First-principles data

AM05 run on Mo2GaC MAX phase (P63/mmc) finished: volume of the unit cell = 103.6 Å³, number of formula units Z = 2
r2SCAN run on AlCaLa14 (P4/mmm) finished: volume of the unit cell = 577.3 Å³, number of atoms in the cell = 16
r2SCAN run on Fe8Pt (I4/mmm) finished: volume of the unit cell = 219.6 Å³, number of atoms in the cell = 18, volume per atom = 12.20 Å³
PET-MAD-S 1.6 (machine-learned potential) run on CdCl4Zn (I-4) finished: volume of the unit cell = 341.0 Å³, number of formula units Z = 2, volume per atom = 28.42 Å³
PBE run on PdSr2Tl (Fm-3m) finished: volume of the unit cell = 484.6 Å³, number of atoms in the cell = 16
r2SCAN run on Ga4SbSi3P3N12 (P-43n) finished: volume of the unit cell (Z = 2) = 580.5 Å³
PBEsol run on GaRu4Sc2Zn (P4/mmm) finished: volume of the unit cell = 116.0 Å³, number of atoms in the cell = 8, volume per atom = 14.50 Å³
PBE run on Fe2NaO4Sc (P4/mmm) finished: volume of the unit cell = 90.67 Å³, number of formula units Z = 1, volume per atom = 11.33 Å³
r2SCAN run on GaAlP2 (Pmm2) finished: volume of the unit cell (12 atoms) = 244.9 Å³
PBEsol run on CoNi3 (R-3m) finished: volume of the unit cell (hexagonal axes) = 124.4 Å³, number of formula units Z = 3
PET-OMAD-S (machine-learned potential) run on GaO3Si (P-31m) finished: volume of the unit cell (Z = 2) = 115.1 Å³
PBE+D3 run on Gd3Ga5O12 garnet finished: volume of the unit cell (Z = 8) = 1918 Å³